Computed values

melt-quenched amorphous Zr0.53Ta0.47O2.23 by r2SCAN+rVV10 (remark: a learned potential made the glass) -> mass density 6.706 g/cc, elastic modulus 109.633 GPa, average cation coordination 6.117, average bond length 2.062 angstrom, ΔE_form -3.343 eV per atom
melt-quenched amorphous Al0.78Hf0.11Ti0.11O1.61 by r2SCAN+rVV10 (remark: a learned potential made the glass) -> mass density 4.209 g/cc, elastic modulus 152.550 GPa, average cation coordination 4.974, average bond length 1.874 angstrom, ΔE_form -3.298 eV per atom